{"formula": "AlTe", "sg": "R-3m, No. 166", "xc": "r2SCAN+rVV10", "energy above the convex hull [meV per atom]": 4, "cohesive energy of the solid [eV/atom]": 3.56, "theoretical density [g cm⁻³]": 4.09, "spin-orbit-corrected formation energy per atom [eV/atom]": -0.429}
{"formula": "Al3BN4", "sg": "Cm, No. 8", "xc": "r²SCAN", "energy above the convex hull [meV per atom]": 259, "cohesive energy of the solid [eV/atom]": 5.82, "theoretical density [g cm⁻³]": 3.30}
{"formula": "Br5Cl2K3Mn2", "sg": "I4/mmm, No. 139", "xc": "r2SCAN+U+rVV10", "energy above the convex hull [meV per atom]": 58, "theoretical density [g cm⁻³]": 3.20}
{"formula": "As2Ca5Sb2", "sg": "Cmce, No. 64", "xc": "r2SCAN+rVV10", "energy above the convex hull [meV per atom]": 0.0, "cohesive energy of the solid [eV/atom]": 3.81, "theoretical density [g cm⁻³]": 3.99, "spin-orbit-corrected formation energy per atom [eV/atom]": -1.282}
{"formula": "Mn4O8Zn", "sg": "R-3m, No. 166", "xc": "r2SCAN+U", "energy above the convex hull [meV per atom]": 102, "theoretical density [g cm⁻³]": 4.65}
{"formula": "B2O6PbPu", "sg": "R-3, No. 148", "xc": "r²SCAN", "energy above the convex hull [meV per atom]": 64, "cohesive energy of the solid [eV/atom]": 6.15, "theoretical density [g cm⁻³]": 7.02, "spin-orbit-corrected formation energy per atom [eV/atom]": -2.578}
{"formula": "CuRhS2", "sg": "R-3m, No. 166", "xc": "r²SCAN", "energy above the convex hull [meV per atom]": 47, "cohesive energy of the solid [eV/atom]": 4.27, "theoretical density [g cm⁻³]": 5.27}
{"formula": "AcBiO6Ti", "sg": "P-31c, No. 163", "xc": "r²SCAN", "energy above the convex hull [meV per atom]": 39, "cohesive energy of the solid [eV/atom]": 5.61, "theoretical density [g cm⁻³]": 7.15, "spin-orbit-corrected formation energy per atom [eV/atom]": -2.500}
{"formula": "AtGdO", "sg": "P4/nmm, No. 129", "xc": "r2SCAN+rVV10", "energy above the convex hull [meV per atom]": 0.0, "theoretical density [g cm⁻³]": 8.37, "spin-orbit-corrected formation energy per atom [eV/atom]": -2.788}
{"formula": "CrI6KRb2", "sg": "R-3, No. 148", "xc": "r2SCAN+U+rVV10", "energy above the convex hull [meV per atom]": 39, "theoretical density [g cm⁻³]": 4.08, "spin-orbit-corrected formation energy per atom [eV/atom]": -1.197}
{"formula": "AgAsS2", "sg": "C2/c, No. 15", "xc": "r²SCAN", "energy above the convex hull [meV per atom]": 41, "cohesive energy of the solid [eV/atom]": 3.05, "theoretical density [g cm⁻³]": 4.97, "experiment": "AgAsS2 (smithite, C2/c): density 4.93 g/cm³ (calculated from X-ray cell)"}
{"formula": "Ba5O4(OH)2", "sg": "P-3m1", "xc": "r2SCAN+rVV10", "energy above the convex hull [meV per atom]": 46, "cohesive energy of the solid [eV/atom]": 4.99, "theoretical density [g cm⁻³]": 5.31}
{"formula": "TlInS2", "sg": "R-3m", "xc": "r²SCAN", "energy above the convex hull [meV per atom]": 0.0, "cohesive energy of the solid [eV/atom]": 3.30, "theoretical density [g cm⁻³]": 6.56, "spin-orbit-corrected formation energy per atom [eV/atom]": -0.662}
{"formula": "Cs2I5Sb", "sg": "I4mm, No. 107", "xc": "r2SCAN+rVV10", "energy above the convex hull [meV per atom]": 43, "cohesive energy of the solid [eV/atom]": 2.54, "theoretical density [g cm⁻³]": 4.36, "spin-orbit-corrected formation energy per atom [eV/atom]": -1.074}
{"formula": "BaFSbSe2", "sg": "P4/nmm, No. 129", "xc": "r2SCAN+rVV10", "energy above the convex hull [meV per atom]": 53, "cohesive energy of the solid [eV/atom]": 4.15, "theoretical density [g cm⁻³]": 5.60, "spin-orbit-corrected formation energy per atom [eV/atom]": -1.886}
{"formula": "AuO6Sm3", "sg": "P-1, No. 2", "xc": "r²SCAN", "remark": "4f levels left out", "energy above the convex hull [meV per atom]": 0.0, "theoretical density [g cm⁻³]": 8.55, "spin-orbit-corrected formation energy per atom [eV/atom]": -2.921}